Simulation summary

Q: What does hybrid DFT (HSE06) give for Y2CuAgSe4 in C2/m (C2/m order with 100% unlike pairs)?
A: The enthalpy of formation is -1.45 eV/atom.

Q: What does DFT (r2SCAN) give for Bi4V2O11 in P21/c?
A: The B/G is 1.36, the P-wave velocity VP is 3.61 km/s, the transverse elastic wave velocity vt is 2.20 km/s, the Debye-averaged speed of sound is 2.43 km/s, the θD is 297 K and the κph,min is 0.75 W m-1 K-1.

Q: What does DFT (PBEsol) give for ZnAg3Zr4Bi4 in I4mm (on the lattice of Mg3ZnZr4Bi4)?
A: The lowest optical-branch frequency at the BZ center (negative for an imaginary mode) is 54.86 cm^-1.

Q: What does DFT (PBEsol) give for the (130) facet of Ti4MoTe4 in I4/m?
A: The vacuum work function is 3.67 eV.

Task: estimate the hybrid DFT (HSE06) result for Hf3Zr3Ta2N2 in Fmmm (on the lattice of Zr3Ti3Ta2N2).
Answer: average DOS within approximately ±0.2 eV of the Fermi level 0.463 states/eV per atom

Q: What does r²SCAN+U give for CuMg30VO32 in Pmmm?
A: The electron effective mass m* is 17.00 m0.

Q: What does DFT (r2SCAN) give for the (11-22) facet of Nb2W3Mo4 in P-3m1?
A: The vacuum work function is 3.89 eV.

Task: estimate the BLYP result for InNi4 in Immm (no spin).
Answer: theoretical band-gap energy 0.00 eV

Q: What does r²SCAN+rVV10 give for a film of tetragonal Ni3P(101) on tetragonal Ga2AsP(100) [zincblende (110)]?
A: The minimum distance across the interface d_min is 2.12 Å and the interface dipole Δ is 0.255 eV.

Task: estimate the DFT (r2SCAN) result for Ta2AuC in R-3m.
Answer: elastic stiffness C11 365 GPa, elastic stiffness C12 143 GPa, elastic stiffness C13 168 GPa, elastic stiffness C33 381 GPa, elastic stiffness C44 97.9 GPa and elastic stiffness C14 37.6 GPa

Task: estimate the DFT (r2SCAN) result for CaAgZn in Imm2.
Answer: CIE 1976 lightness 88, CIELAB a* -1, yellowness (b*) 1 and chroma (C*ab) 2

Q: What does DFT (r2SCAN) give for Ni6Zn5Ge in Immm?
A: The CIE 1976 lightness is 79, the CIELAB a* is 2, the yellowness (b*) is 14 and the chroma (C*ab) is 14.

Q: What does DFT (r2SCAN) give for Ca3Ga2Si in Pnma?
A: The ρλ figure of merit along the worst transport axis is 89.2 ×10⁻¹⁶ Ω m².

Task: estimate the hybrid DFT (HSE06) result for Ti3Ir2Pt in P4/mmm (-1.2% biaxial strain in the (001) plane).
Answer: lowest optical-branch frequency at the BZ center (negative for an imaginary mode) 63.22 cm^-1

Task: estimate the r²SCAN+rVV10 and r²SCAN result for Ga4GeSb2Se in I-42m.
Answer: highest thickness-shear piezoelectric coupling K² 2.0 %, maximum e31,f 0.37 C/m2 and highest figure of merit for piezoelectric energy harvesting 0.9 GPa

Q: What does DFT (PBEsol) give for Cd3Sn2S2Te3 in R3m?
A: The enthalpy of formation is -0.33 eV/atom.

Q: What does DFT (r2SCAN) give for RbPdCr2O8 in P-3?
A: The E_above_hull is 20 meV per atom, the cohesive energy (E_coh) is 4.47 eV/atom and the D_calc is 3.87 g/cm3.

Task: estimate the DFT (r2SCAN) result for TmAl in Pbcm.
Answer: atomic volume 22.4 Å3/atom

Task: estimate the DFT (r2SCAN) result for Ti2CP in P63/mmc.
Answer: density of states at the Fermi energy 0.61 per eV per atom

Q: What does DFT (r2SCAN) give for yttrium francisite (YCu3O2(SeO3)2Cl)?
A: The effective density of states at the valence band edge at room temperature is 5.6e+19 cm⁻³, the splitting between the top valence band and the next same-spin band is 0.25 eV and the absolute VBM↑–VBM↓ separation is 0.18 eV.

Q: What does r²SCAN+rVV10 give for Li2Ca(CO3)2 in R-3?
A: The electron effective mass m* is 2.40 m0.

Task: estimate the DFT (r2SCAN) result for Pb8O3(B2O5)(BO3)2 in Aea2.
Answer: theoretical band-gap energy 3.00 eV

Q: What does r²SCAN+rVV10 give for AgBSe2 in C2/m?
A: The B/G is 2.30, the P-wave velocity VP is 2.46 km/s, the transverse elastic wave velocity vt is 1.29 km/s, the Debye-averaged speed of sound is 1.44 km/s, the θD is 149 K and the κph,min is 0.34 W m-1 K-1.

Q: What does DFT (r2SCAN) give for MgPd4Cu in C2/m?
A: The real part of the dielectric constant at a wavelength of 633 nm is -7.3 and the imaginary relative permittivity (2nk) at 633 nm is 16.

Task: estimate the r²SCAN with HSE06's shift result for glassy Hf0.8Sr0.11Si0.09OxNy (N/(N+O) = 0.17) (remark: a learned potential made the glass).
Answer: theoretical Eg (Tauc) 4.182 eV and n at 633 nm 2.094

Q: What does PBE0 give for Hf-site Si complexed with a Cu interstitial defect in m-hafnium oxide?
A: The binding energy for Si(Hf)^• + Cu(i)^•• ⇌ (Si(Hf)–Cu(i))^••• (isolated defects minus complex) is 1.16 eV, the binding energy for Si(Hf)^× + Cu(i)^•• ⇌ (Si(Hf)–Cu(i))^•• (isolated defects minus complex) is 1.21 eV, the binding energy for Si(Hf)^× + Cu(i)^• ⇌ (Si(Hf)–Cu(i))^• (isolated defects minus complex) is 1.08 eV and the binding energy for Si(Hf)′ + Cu(i)^• ⇌ (Si(Hf)–Cu(i))^× (isolated defects minus complex) is 1.66 eV.

Task: estimate the DFT (r2SCAN) result for Ce3FeInS7 in P63 (at 300 K).
Answer: lattice thermal conductivity κL in the a direction 0.67 W m-1 K-1, b-axis lattice thermal conductivity 0.67 W m-1 K-1 and κph ∥ c 1.3 W m-1 K-1

Task: estimate the r²SCAN+rVV10 result for CaIn2SnTe4 in P2/m.
Answer: bandwidth of hyperbolic dispersion 0.00 eV and avg. Im ε_inter for λ from 800 to 2500 nm 13

Task: estimate the r²SCAN+rVV10 result for SnWO3 in R-3.
Answer: D_calc 7.98 g/cm3, E_hull (compound itself excluded from the hull) 111 meV per atom, cohesive energy (E_coh) 5.88 eV/atom and density of states at the Fermi level 0.00 per eV per atom

Q: What does DFT (r2SCAN) give for AgAuF6 in R-3?
A: The energy separation ΔE to the next valence band is 0.00 eV.

Q: What does DFT (r2SCAN) give for Th2Au3Ga in Pmm2?
A: The enthalpy of formation is -0.77 eV/atom.

Q: What does DFT (r2SCAN) give for Ti4AgSi4 in C2/m (remark: metallic, and in good metals electrons carry most of the heat)?
A: The B/G is 1.69, the P-wave velocity VP is 7.27 km/s, the transverse elastic wave velocity vt is 4.18 km/s, the Debye-averaged speed of sound is 4.64 km/s, the θD is 558 K and the κph,min is 1.4 W m-1 K-1.